Computed values

formula, space group, functional, remark, result
MgSiO3 post-perovskite, Cmcm, r2SCAN, -, volume of the unit cell (20 atoms) 162.1 Å³
AsSeI, P21/c, OFR2, -, unit cell volume (Z = 4) 362.6 Å³
PbSi2C3, P3m1, LAK, -, unit cell volume 78.83 Å³; number of formula units Z 1
LuOsSi, Pnma, r2SCAN, -, unit cell volume 205.3 Å³; number of formula units Z 4
GaBe2PN4, I-4, r2SCAN, -, unit cell volume 137.9 Å³; number of atoms in the cell 16; volume per atom 8.620 Å³
Cd4STe3, P3m1, Stillinger-Weber (force field), -, cell volume V 252.1 Å³; number of atoms in the cell 8; volume per atom 31.52 Å³
ScNbO4, Cmmm, PBEsol, -, volume of the conventional unit cell 141.3 Å³; number of formula units Z 2; volume per atom 11.77 Å³
ZrSiS, P4/nmm, BLYP, -, unit-cell volume 108.5 Å³; number of formula units Z 2
GaPd5I2, I4/mmm, r2SCAN, -, volume of the conventional unit cell (16 atoms) 341.9 Å³
CrLaSiN, P4/nmm, r2SCAN, -, cell volume V 134.9 Å³; number of atoms in the cell 8
L12 In3Y, -, PBEsol, -, unit cell volume (Z = 1) 95.18 Å³; volume per atom 23.80 Å³
InS, P-1, HSE06+D3, doubtful: it relaxed to a cell whose proportions differ from the given one's by over 8%, volume of the unit cell (4 atoms) 100.3 Å³; volume per atom 25.07 Å³
Cu5W, P-62m, PBEsol, -, cell volume 73.27 Å³; number of formula units Z 1
NbInBa2O6, P4/mmm, PET-OMAD-S (machine-learned potential), -, volume of the unit cell (10 atoms) 143.0 Å³
Bi2SiSe5, P21/c, r2SCAN+rVV10, -, unit cell volume 1881 Å³; number of atoms in the cell 64
In3PtZr4, P4/mmm, SevenNet-l3i5 (machine-learned potential), -, cell volume (8 atoms) 170.8 Å³; volume per atom 21.35 Å³
Sb, P63/mmc, PET-OMat-S (machine-learned potential), -, conventional cell volume 61.11 Å³; number of atoms in the cell 2
Hg2CdMgTe4, P4mm, PET-MAD-S 1.6 (machine-learned potential), -, conventional cell volume 224.7 Å³; number of formula units Z 1
CoScBC, Pmc21, PBEsol, -, volume of the conventional unit cell (24 atoms) 257.7 Å³
body-centered cubic V, -, PBEsol, -, volume of the unit cell (2 atoms) 26.11 Å³; volume per atom 13.05 Å³
AuMoZr2, Fm-3m, r2SCAN+SOC, -, volume of the unit cell 304.2 Å³; number of formula units Z 4
Ir3Fe13, P4/mmm, PBEsol, -, unit cell volume 191.0 Å³; number of formula units Z 1
YAgTe2, P-421m, r2SCAN+rVV10, -, unit cell volume 234.4 Å³; number of formula units Z 2; volume per atom 29.30 Å³
ZrS2, P-3m1, LDA, -, unit cell volume (Z = 1) 62.66 Å³
VTa3S8, P3m1, PBE+D3(BJ), -, unit-cell volume (12 atoms) 215.0 Å³
Mg4Ga7AlSn4N16, I-4, r2SCANh, -, unit-cell volume 793.6 Å³; number of formula units Z 2
TiS2, P63mc, LDA, -, unit cell volume (6 atoms) 106.7 Å³; volume per atom 17.78 Å³
RuTa3, Immm, r2SCAN, -, unit-cell volume 134.1 Å³; number of atoms in the cell 8; volume per atom 16.77 Å³
zinc-blende GaP, -, GFN1-xTB (tight binding), -, unit cell volume 180.3 Å³; number of formula units Z 4
Ag3Ni3Mo2, Pm, PBEsol, -, cell volume 111.4 Å³; number of atoms in the cell 8
ZnGaInO4, R3m, r2SCAN, -, unit cell volume (hexagonal axes) 244.5 Å³; number of formula units Z 3
Sn3SiO8, Immm, PBEsol, -, unit cell volume 265.2 Å³; number of formula units Z 2